Simulation summary

r2SCAN meta-GGA gives ScPd6Cu (Fm-3m) a mean atomic volume of 15.0 Å3/atom.

DFT-LDA predicts that a Zr3C2(11-20) slab (R-3m) (9.9 Å film) has a WF of 3.32 eV.

r2SCAN meta-GGA gives Y2Au7Al12 (P-3) an enthalpy of formation of -0.55 eV/atom.

r²SCAN + SOC gives MgCoPt2 (P4/mmm) an orbital moment per Co atom (M ∥ c) of 0.102 Bohr magnetons, an orbital moment per Pt atom (M ∥ c) of 0.049 Bohr magnetons, a Co orbital moment for magnetization along the a axis of 0.041 Bohr magnetons and a Pt orbital moment for magnetization along the a axis of 0.045 Bohr magnetons.